DFT results

crystal & symmetry & method & elastic constant C11 [GPa] & elastic constant C12 [GPa] & elastic constant C13 [GPa] & elastic constant C33 [GPa] & elastic constant C44 [GPa] & elastic constant C66 [GPa] \\
\hline
NiAl2O4 & P4122 & r2SCAN+U and HSE06 & 409 & 115 & 167 & 338 & 145 & 93.6 \\